ordered Ba0.2Sr0.8Te (C2/m, no. 12) by MACE-MPA-0 (machine-learned potential) -> unit cell volume 782.4 Å³, number of atoms in the cell 20
ordered In0.5Ga0.5N (Cm, no. 8) by DFT (LDA) -> unit cell volume (24 atoms) 315.1 Å³
Cd3In (R-3m, no. 166) by LAK -> unit cell volume (hexagonal axes) 305.4 Å³, number of formula units Z 3
ordered AlP0.5As0.5 (R3m, no. 160) by MACE-MPA-0+D3(BJ) (machine-learned potential) -> unit cell volume (hexagonal axes, 12 atoms) 256.2 Å³, volume per atom 21.35 Å³